First-principles data

r2SCAN gives Ti3CuAl2C (titanium copper aluminum carbide) (Fd-3m, no. 227) an E_above_hull of 0.0 meV atom⁻¹, a cohesive energy per atom of 5.32 eV atom⁻¹, a total density of states (TDOS) at EF of 0.46 per eV per atom, a Sommerfeld parameter γ from the bare DOS at EF of 7.63 mJ/(mol K²) and a calculated density of 4.78 g/cc.

r2SCAN predicts that NbVCAs (P63mc) has an E_above_hull of 44 meV atom⁻¹, a cohesive energy per atom of 6.06 eV atom⁻¹, a total density of states (TDOS) at EF of 0.45 per eV per atom, a Sommerfeld parameter γ from the bare DOS at EF of 4.28 mJ/(mol K²) and a calculated density of 7.32 g/cc.